First-principles data

Q: What does r2SCAN give for Fe65Al20B15 metallic glass (remark: a learned potential made the glass)?
A: The vibrational entropy at 300 K is 2.92 k_B per atom and the zero-point vibrational energy is 49.1 meV/atom.

Task: estimate the PBEsol+DMFT result for Mg2Rh4AlSi [P4/mmm].
Answer: electronic heat capacity coefficient 3.584 mJ/(mol K²)

Task: estimate the r2SCAN result for NbV4Mn5 [P4/mmm].
Answer: E above hull 8 meV/atom, cohesive energy of the solid 4.30 eV atom⁻¹, electronic density of states at the Fermi level N(EF) 0.50 per eV per atom, band value of the electronic specific heat coefficient 11.7 mJ/(mol K²) and D_calc 6.90 g/cc

Q: What does PBEsol+DMFT give for V2Fe [I4/mmm]?
A: The electronic heat capacity coefficient is 15.939 mJ/(mol K²).